Sr3RhO5 (P21/m) was studied in r2SCAN meta-GGA (remark: the magnetic order is undecided), where its max. atomic moment equals 0.53 μB, its saturation magnetisation μ_0M_s equals 0.09 T and its magnitude of the spin polarization at the Fermi level equals 100 %. Within r2SCAN meta-GGA, Ti4In2C (I41/amd) is found to have a max. atomic moment of 0.34 μB, a saturation magnetisation μ_0M_s of 0.15 T, a magnitude of the spin polarization at the Fermi level of 34 % and an E(lowest non-FM order) − E(FM) of 7 meV per magnetic atom.